{"formula": "InCa2Si2", "sg": "Cmmm", "xc": "r²SCAN", "plasma frequency [eV]": 4.51, "rms Fermi velocity [×10⁵ m/s]": 7.28, "resistivity times mean free path [×10⁻¹⁶ Ω m²]": 18.4, "lowest plasma frequency [eV]": 4.24, "highest plasma frequency [eV]": 4.89, "resistivity times mean free path along best axis [×10⁻¹⁶ Ω m²]": 16.7}
{"formula": "Sr2Pd21As6", "sg": "Fm-3m", "xc": "r²SCAN", "plasma frequency [eV]": 2.66, "rms Fermi velocity [×10⁵ m/s]": 4.21, "resistivity times mean free path [×10⁻¹⁶ Ω m²]": 32.8}
{"formula": "Y5Pt2As", "sg": "I4/mcm", "xc": "r²SCAN", "plasma frequency [eV]": 2.03, "rms Fermi velocity [×10⁵ m/s]": 2.37, "resistivity times mean free path [×10⁻¹⁶ Ω m²]": 30.8, "lowest plasma frequency [eV]": 1.98, "highest plasma frequency [eV]": 2.06, "resistivity times mean free path along best axis [×10⁻¹⁶ Ω m²]": 29.8}
{"formula": "La3Co4Ni2", "sg": "C2/m", "xc": "r²SCAN", "plasma frequency [eV]": 1.84, "rms Fermi velocity [×10⁵ m/s]": 2.14, "resistivity times mean free path [×10⁻¹⁶ Ω m²]": 34.6, "lowest plasma frequency [eV]": 1.44, "highest plasma frequency [eV]": 2.08, "resistivity times mean free path along best axis [×10⁻¹⁶ Ω m²]": 28.5}